Computed values

Within r2SCAN shifted to the HSE06 gap, CsEuP4O12 (P2_1/c, #14) is found to have a refractive index at 589 nm in a direction 61° from the a axis of 1.59, a RI at 589 nm (27° from the c axis) of 1.62 and a n (E ∥ b, λ = 589 nm) of 1.62. Within r2SCAN+rVV10 shifted to the HSE06 gap, Cs2Tl3Br5 (C2/m, #12) is found to have a n (E ∥ b, λ = 589 nm) of 1.93, a n(589 nm, E ⊥ ab) of 2.01 and an index of refraction along a at a wavelength of 589 nm of 2.03. NaCaCeBr6 (P-31c, #163) was studied in r2SCAN+U shifted to the HSE06 gap, where its ordinary refractive index at 589 nm equals 1.69 and its n (E ∥ c, λ = 589 nm) equals 1.67. Within r2SCAN+rVV10 shifted to the HSE06 gap, Cs2TlScBr6 (R-3, #148) is found to have an ordinary refractive index at 589 nm of 1.94 and a n (E ∥ c, λ = 589 nm) of 1.91. (VO)2(SeO3)2·5H2O (C2/c, #15) was studied in r2SCAN+U+rVV10 shifted to the HSE06 gap, where its refractive index at 589 nm nearly normal to the bc plane equals 1.74, its n (E ∥ b, λ = 589 nm) equals 1.80 and its RI at 589 nm (3° from the c axis) equals 1.84. Within r2SCAN+U shifted to the HSE06 gap, CoFe(PO4)2 (P2_1/m, #11) is found to have a n (E ∥ b, λ = 589 nm) of 1.88, a refractive index at 589 nm in a direction 29° from the a axis of 1.96 and a RI at 589 nm (30° from the c axis) of 2.27. Bi6VO8(PO4)2 (C2) was studied in r2SCAN+U shifted to the HSE06 gap, where its RI at 589 nm (6° from the c axis) equals 2.15, its n (E ∥ b, λ = 589 nm) equals 2.17 and its refractive index at 589 nm nearly normal to the bc plane equals 2.25. RbH3Cl4 (R-3c, #167) was studied in r2SCAN shifted to the HSE06 gap, where its ordinary refractive index at 589 nm equals 1.63 and its n (E ∥ c, λ = 589 nm) equals 1.51.